DFT results

orthorhombic CuInZrSe$_{2}$S (Cmcm); DFT (r2SCAN); formation energy relative to the convex hull 48 meV per atom; atomization energy per atom 4.36 eV/atom; crystallographic density D$_{x}$ 5.69 g cm⁻³
orthorhombic LaIrGa intermetallic (Pnma); DFT (r2SCAN) (remark: metallic, and in good metals electrons carry most of the heat); Pugh ratio (K/G) 5.39; longitudinal speed of sound 3.60 km s⁻¹; sound velocity v$_{T}$ (shear mode) 1.39 km s⁻¹; average sound velocity 1.57 km s⁻¹; Debye temperature θ$_{D}$ 170 K; minimum lattice thermal conductivity κ$_{min}$ 0.47 W m⁻¹ K⁻¹
trigonal CaBi$_{2}$O$_{6}$ (calcium bismuth oxide) (P$\bar{3}$1m), evaluated at temperature T = 300 K; DFT (r2SCAN); cubic force at classical thermal amplitudes (% of harmonic) 15; four-phonon percentage of the total scattering rate of heat-carrying phonons 4; tunnelling contribution as a percentage of thermal conductivity 3
hexagonal Ti$_{6}$Bi$_{2}$P (titanium bismuth phosphide) (P$\bar{6}$2m); DFT (r2SCAN); nearest-neighbour bond length d(Ti–P) 2.47 angstrom; nearest-neighbour bond length d(Ti–Bi) 2.85 angstrom
BaAgScF6 (P-31c); DFT (r2SCAN); Sc-site V$_{zz}$ 0.27 ×10²¹ V/m²; EFG asymmetry (Sc) 0.00; unsigned quadrupole coupling constant (QCC) of Sc 1.45 MHz; highest-frequency Sc NQR line 0.311 MHz; F-site V$_{zz}$ -2.83 ×10²¹ V/m²; EFG asymmetry (F) 0.26
rhombohedral BiAsTeSe$_{2}$ (R3m), hole transport; HSE06 + SOC; S (900 K, doping 1e+19 cm⁻³) 202 uV/K; S (900 K, doping 1e+20 cm⁻³) 274 uV/K; S (900 K, doping 1e+21 cm⁻³) 122 uV/K
tetragonal CaZn$_{3}$Al intermetallic (I4mm); DFT (r2SCAN); CIELAB lightness L* 83; CIE 1976 a* coordinate -5; b* value 11; C* 12
monoclinic ScGaN$_{2}$ (scandium gallium nitride) (P2/m); DFT (r2SCAN); lowest zone-centre optic mode frequency (negative when imaginary) 64.46 cm⁻¹; average high-frequency dielectric constant 8.311; orientationally averaged refractive index in the long-wavelength limit 2.883
monoclinic Au$_{6}$ZnSb (gold zinc antimonide) (C2/m); DFT (r2SCAN); occupation n_5d per Au atom 9.7; centroid of the occupied Au 5d PDOS (E$_{F}$ = 0) -4.46 eV; occupation n_3d per Zn atom 10; centroid of the occupied Zn 3d PDOS (E$_{F}$ = 0) -7.59 eV; occupation n_5s per Sb atom 1.9; centroid of the occupied Sb 5s PDOS (E$_{F}$ = 0) -9.35 eV
orthorhombic Dy$_{2}$Al intermetallic (Pnma); DFT (r2SCAN); Al-site V$_{zz}$ -0.97 ×10²¹ V/m²; EFG asymmetry (Al) 0.53; unsigned quadrupole coupling constant (QCC) of Al 3.43 MHz; highest-frequency Al NQR line 0.981 MHz
NaSrCaSiO4F (Fmmm); DFT (r2SCAN); V/N 12.2 Å3/atom
monoclinic MnInO$_{3}$ (manganese indium oxide) (P2$_{1}$/m); r2SCAN+U; net magnetic moment μ 0.00 μ_B/atom
rhombohedral Rb$_{6}$SnF$_{12}$ (rubidium tin fluoride) (R$\bar{3}$), 119Sn Mössbauer parameters; DFT (r2SCAN); isomer shift at Sn nuclei (CaSnO$_{3}$ or SnO$_{2}$ standard) -0.26 mm/s; ΔE$_{Q}$(Sn) -0.22 mm/s; Sn-site V$_{zz}$ 2.70 ×10²¹ V/m²; EFG asymmetry (Sn) 0.00
Sn$_{0.05}$Hf$_{0.95}$O$_{2}$ (P2$_{1}$/c), substitutionally disordered alloy; hybrid DFT (HSE06); calculated electronic band gap E$_{g}$ with SOC included 5.41 eV
cubic Mn$_{2}$Rh$_{6}$B (manganese rhodium boride) (Fm$\bar{3}$m), (111) slab, 8.9 Å thick film; r2SCAN+rVV10 (remark: doubtful: it includes the strain energy of another functional's geometry); surface energy per unit area 2.38 J m⁻²
Rb2KIrO6 (Fm-3m); DFT (r2SCAN); calculated minimum direct band gap 0.66 eV; calculated electronic band gap E$_{g}$ with SOC included 0.58 eV